According to r²SCAN+rVV10, Pa2Rb3ScTe6 (No. 12) has a volume per atom of 35.9 A^3/atom.

At the GGA-PBEsol level, C6NbSi4W (No. 156) shows a volume per atom of 11.3 A^3/atom.

At the r²SCAN level, Ag3Ba3Pd (No. 12) shows a volume per atom of 32.6 A^3/atom.

According to GGA-PBEsol, Ga2Pt4ScTa (No. 187) (under an applied pressure of 9 GPa) has a volume per atom of 15.7 A^3/atom.

At the r²SCAN+U level, CrFO4P (No. 2) shows a volume per atom of 11.6 A^3/atom.

At the r²SCANh level, Ag24S32Sb7V (No. 8) shows a volume per atom of 24.0 A^3/atom.

According to GGA-PBEsol, HfMg2Zn6 (No. 191) has a volume per atom of 16.2 A^3/atom.

According to r²SCAN, AsCu2KMn2Se2 (No. 99) has a volume per atom of 20.7 A^3/atom.